First-principles data

Task: estimate the r²SCAN with spin–orbit coupling result for monoclinic KCrF₃.
Answer: magnetic anisotropy constant K 0.015 MJ/m³ and MCA energy 0.0069 meV per magnetic atom

Task: estimate the r²SCAN with spin–orbit coupling result for Nb5Cr4Mn [P4/mmm].
Answer: magnetic anisotropy constant K 0.11 MJ/m³, MCA energy 0.026 meV per magnetic atom, magnetocrystalline anisotropy field μ₀H_A 1.2 T, κ (magnetic hardness) 1.63, theoretical limit of the magnetic energy product (BH)_max 11 kJ/m³ and magnetization due to electron spin 0.23 T

Q: What does r²SCAN with spin–orbit coupling give for CoNi2PtN [P4/mmm]?
A: The magnetic anisotropy constant K is 2.32 MJ/m³, the MCA energy is 0.26 meV per magnetic atom, the magnetocrystalline anisotropy field μ₀H_A is 8.4 T, the κ (magnetic hardness) is 2.47, the theoretical limit of the magnetic energy product (BH)_max is 95 kJ/m³ and the magnetization due to electron spin is 0.69 T.

Task: estimate the r²SCAN with spin–orbit coupling result for Hf₃Mn₃Ge₂Si [P-62m].
Answer: magnetic anisotropy constant K -2.97 MJ/m³, MCA energy -0.90 meV per magnetic atom and magnetization due to electron spin 0.65 T

Q: What does r²SCAN with spin–orbit coupling give for MnPd₃ [Fm-3m]?
A: The magnetic anisotropy constant K is 0.53 MJ/m³ and the MCA energy is 0.20 meV per magnetic atom.

Q: What does r²SCAN with spin–orbit coupling give for SrMn(SeO₃)₂ [P2₁/c]?
A: The magnetic anisotropy constant K is 0.065 MJ/m³ and the MCA energy is 0.065 meV per magnetic atom.

Q: What does r²SCAN with spin–orbit coupling give for Ag₂MnSiS₄ [I-42m]?
A: The magnetic anisotropy constant K is 0.019 MJ/m³ and the MCA energy is 0.020 meV per magnetic atom.

Task: estimate the r²SCAN with spin–orbit coupling result for ScZrFe10 [Pmmm].
Answer: magnetic anisotropy constant K 0.0093 MJ/m³, MCA energy 0.0010 meV per magnetic atom and magnetization due to electron spin 1.59 T

Task: estimate the r²SCAN with spin–orbit coupling result for InCrWO₆ [P-31c].
Answer: magnetic anisotropy constant K -0.077 MJ/m³ and MCA energy -0.049 meV per magnetic atom

Q: What does r²SCAN with spin–orbit coupling give for YFe₂B₂ [I4/mmm]?
A: The magnetic anisotropy constant K is 1.88 MJ/m³, the MCA energy is 0.35 meV per magnetic atom, the magnetocrystalline anisotropy field μ₀H_A is 8.2 T, the κ (magnetic hardness) is 2.66, the theoretical limit of the magnetic energy product (BH)_max is 66 kJ/m³ and the magnetization due to electron spin is 0.58 T.

Q: What does r²SCAN with spin–orbit coupling give for Zr₂Co₃Zn [R-3m]?
A: The magnetic anisotropy constant K is -1.69 MJ/m³, the MCA energy is -0.31 meV per magnetic atom and the magnetization due to electron spin is 0.49 T.

Task: estimate the r²SCAN with spin–orbit coupling result for VRh₃Al₂ [P4/mmm].
Answer: magnetic anisotropy constant K 0.12 MJ/m³ and MCA energy 0.062 meV per magnetic atom